rev-vdW-DF2 gives ordered CuAlSe1.5Te0.5 (No. 6) a volume per atom of 24 Å^3/atom.
EAM (force field) gives Au5 Co1 (No. 123) (biaxially strained by +0.75% in the (001) plane) an E_strained − E_unstrained of 0.456 meV/atom and a direction-averaged in-plane stress σip (positive for tension) of 0.595 GPa.